Computed values

r2SCAN+rVV10 gives AgSbSe3Sn (space group P2_1/m) a VB1–VB2 splitting of 0.40 eV.